Computed values

Task: estimate the DFT (PBEsol) result for a (10-10)-oriented NiAgBi2 surface (P-3m1, #164) (film thickness 11.1 Å).
Answer: density of states within about 0.2 eV of the Fermi level 0.490 states/eV per atom